r2SCAN + SOC run on AuTe2Cl in Cmcm, #63 (remark: The undoped crystal's own electrons and holes change the coefficient by 10 μV/K or more up to 10²⁰ per cm³ at 300 K, up to 10²⁰ at 600 K and up to 10²⁰ at 900 K, and the second set's often at heavier doping and lower temperature too. Those values, of which some even have their sign reversed, hang on the overlap, and on giving electrons and holes the same relaxation time. r2SCAN can close a real gap. HSE06 gives these bands no gap) finished: undoped conductivity over relaxation time (300 K) = 26 ×10¹⁸ per Ω m s, undoped conductivity over relaxation time (600 K) = 29 ×10¹⁸ per Ω m s, undoped conductivity over relaxation time (900 K) = 34 ×10¹⁸ per Ω m s
r2SCAN+rVV10 run on cadmium manganese telluride (Cd2MnTe3) in P3m1, #156 finished: field gradient Vzz (Mn) = -0.136 ×10²¹ V/m², field gradient's asymmetry (Mn) = 0.31, quadrupole coupling size (Mn) = 1.09 MHz, highest NQR line (Mn) = 0.320 MHz
r2SCAN+SOC run on Ti3WCu2 in P4/mmm finished: formation energy = 0.0 eV per atom
HSE06+D3(BJ) run on As2SSe2 in R-3m, #166, at 8 GPa finished: volume = 19 Å³ per atom
r2SCAN+rVV10, harmonic run on YGeTe3 in R-3, #148 finished: lowest optical phonon at Γ (negative if imaginary) by r2SCAN = 41 cm⁻¹, highest phonon at Γ without the LO shift by r2SCAN = 292 cm⁻¹, lowest phonon among the waves that double the cell (negative if imaginary) by r2SCAN = 21 cm⁻¹, most imaginary phonon (negative, or 0 if there is none) by r2SCAN = 0 cm⁻¹, top of the phonon spectrum by r2SCAN = 292 cm⁻¹, mean phonon frequency by r2SCAN = 122 cm⁻¹
r2SCAN with HSE06 band edges run on Bi2Si2O7 in C2/m, #12, arsenic at the silicon position (As_Si), under the most favorable growth conditions for the defect finished: formation energy with Fermi level at valence band top (charge +1) = -1.52 eV, formation energy with Fermi level at valence band top (charge -1) = 2.77 eV
DFT (PBEsol) run on Ga3PAs2 in I-4m2, #119, -1.2% isotropic strain within the (001) plane finished: energy relative to the unstrained cell = 2.628 meV/atom, mean in-plane stress, positive in tension = -1.539 GPa
r2SCAN meta-GGA run on intermetallic La5Ni5Zn2 in C2/m, #12 finished: interband ε2 (3 eV) = 15, interband ε2 (5 eV) = 5.5
r2SCAN+rVV10 run on Al3GaS4F4 in P3m1, #156 finished: theoretical smallest direct gap = 4.367 eV
r2SCAN with HSE06 band edges run on BaGeTeO6 in P312, N on O's site, in the growth that favours it most finished: formation energy with Fermi level in mid gap = 4.25 eV
r2SCAN+U+rVV10 run on CdCl2-type NiCl2 finished: gap slope with pressure = -20.2 meV/GPa, theoretical gap slope with log volume = 0.50 eV, theoretical least direct gap slope with log volume = 0.14 eV, log moment slope with log volume = 0.02, hydrostatic bulk modulus = 24.6 GPa; vs measured: bulk modulus = 25.3 GPa
r2SCAN meta-GGA run on intermetallic YAu5 in P-62m, #189 finished: field gradient Vzz (Y) = -1.02 ×10²¹ V/m², field gradient's asymmetry (Y) = 0.00